Mg2PdZn (Fm-3m) / DFT (PBEsol) / net moment per formula unit: 0.00 μB
KHTe2O6F2 (P1) / r²SCAN+rVV10 / total magnetization: 0.00 μB per formula unit
orthorhombic UIrSi (Cmcm, orthorhombic) / DFT (r2SCAN) / magnetic moment: 0.00 μB/formula unit
orthorhombic Nb3NiB4 (Pmmm, orthorhombic) / DFT (PBE) / magnetic moment: 0.00 μB/formula unit
orthorhombic Sr2Pt2In (Immm, orthorhombic) / DFT (r2SCAN) / net moment per formula unit: 0.00 μB
Ba4CrMo2O12 (R-3m) / PBE+U (remark: another spin order may be lower) / magnetic moment: 1.99 μB per formula unit
NbMn4Co (F-43m) / DFT (r2SCAN) (remark: another spin order may be lower) / magnetic moment: 10.30 μB per formula unit
rhombohedral Cd7Te6S (R3m, rhombohedral) / DFT (r2SCAN) / total magnetic moment per formula unit: 0.00 μB